| Formula | Symmetry | Method | Remark | ΔE_mix vs. Aea2 CaO3 and Aea2 CaS3 [meV atom⁻¹] |
|---|---|---|---|---|
| Ca2S5O | C2 | HSE06 | doubtful: the cell and its end members may not have kept one structure | 60.47 |